DFT results

DFT (r2SCAN) gives CoIrZn<sub>6</sub> (space group Pmm2) a net moment per formula unit of 0.00 μB. r²SCAN+rVV10 predicts that SiOS<sub>3</sub> (space group P1) has a net moment per formula unit of 0.00 μB. hybrid DFT (HSE06) predicts that SrRu2As2 (space group I4/mmm) has a net moment per formula unit of 0.00 μB. DFT-PBE predicts that TiCo<sub>3</sub>Al<sub>2</sub> (space group Pmma) (remark: another spin order may be lower) has a net moment per formula unit of 0.98 μB. r²SCAN+D4 gives TiGeTe4 (space group Cmc21) a net moment per formula unit of 0.00 μB. DFT (r2SCAN) gives Ba3Tm2O6 (space group R-3m) (remark: 4f moments left out) a net moment per formula unit of 0.00 μB. DFT (r2SCAN) predicts that Ta21O25 (space group Cmmm) has a net moment per formula unit of 0.00 μB. TPSS gives Hf<sub>2</sub>IrRhCo<sub>2</sub>Ga<sub>2</sub> (space group P-4m2) (remark: another spin order may be lower) a net moment per formula unit of 2.01 μB. DFT (r2SCAN) gives Sn<sub>4</sub>Ge (space group Imma) a net moment per formula unit of 0.00 μB. DFT-PBE predicts that YOs3Si2 (space group P6/mmm) has a net moment per formula unit of 0.00 μB. DFT (r2SCAN) gives NaCu2AsSe4 (space group I-42m) a net moment per formula unit of 0.00 μB. PBEsol+SOC predicts that MnCo2Sn (space group Fm-3m) has a net moment per formula unit of 5.02 μB. DFT (r2SCAN) gives Nd<sub>3</sub>TlC (space group Pm-3m) (remark: 4f moments left out) a net moment per formula unit of 0.00 μB. DFT (r2SCAN) predicts that CrWN<sub>2</sub> (space group Amm2) has a net moment per formula unit of 0.00 μB. DFT (r2SCAN) gives cubic niobium stannide a net moment per formula unit of 0.50 μB. DFT-PBEsol predicts that Fe<sub>4</sub>Co<sub>3</sub>PtB<sub>4</sub> (space group Amm2) (remark: another spin order may be lower) has a net moment per formula unit of 9.88 μB. DFT (r2SCAN) predicts that Ba24Zr5WO36 (space group P-3) (remark: the magnetic order is undecided) has a net moment per formula unit of 2.00 μB. r²SCAN+rVV10 predicts that BaSr<sub>2</sub>Ge<sub>2</sub>N<sub>2</sub> (space group P2<sub>1</sub>/m) has a net moment per formula unit of 0.00 μB. DFT (r2SCAN) gives TaMn2Pt9 (space group P4/mmm) a net moment per formula unit of 9.83 μB. BLYP gives LuCr<sub>2</sub>Si<sub>2</sub> (space group I4/mmm) a net moment per formula unit of 0.00 μB. DFT (LDA) predicts that CrSnTe<sub>3</sub> (space group R-3) has a net moment per formula unit of 3.00 μB. hybrid DFT (HSE06) predicts that Lu<sub>2</sub>Co<sub>2</sub>O<sub>3</sub>Se<sub>2</sub> (space group I4/mmm) (remark: not the ground state) has a net moment per formula unit of 6.00 μB. DFT (r2SCAN) predicts that Ta<sub>4</sub>Si (space group P4/mcc) has a net moment per formula unit of 0.00 μB. DFT (r2SCAN) predicts that Cs<sub>2</sub>CeO<sub>3</sub> (space group Cmc2<sub>1</sub>) has a net moment per formula unit of 0.00 μB. r²SCAN+U predicts that FeRh15O24 (space group R3) has a net moment per formula unit of 0.00 μB. r²SCAN+rVV10 gives K<sub>2</sub>Se (dipotassium selenide) (space group P4<sub>2</sub>/mnm) a net moment per formula unit of 0.00 μB. DFT-PBEsol predicts that TiSiCSn (space group P3m1) (remark: another spin order may be lower) has a net moment per formula unit of 1.18 μB. DFT (r2SCAN) predicts that LiThCu<sub>4</sub> (space group F-43m) has a net moment per formula unit of 0.00 μB. DFT (r2SCAN) gives Tl<sub>2</sub>SiP<sub>2</sub> (space group Ibam) a net moment per formula unit of 0.00 μB. r²SCANh predicts that Ag<sub>16</sub>Zn<sub>8</sub>SbSi<sub>7</sub>O<sub>32</sub> (space group P1) has a net moment per formula unit of 0.00 μB. r²SCAN+rVV10 predicts that Tl4TiS4 (space group P-1) has a net moment per formula unit of 0.00 μB. DFT (r2SCAN) predicts that TiWCo4 (space group F-43m) has a net moment per formula unit of 6.68 μB.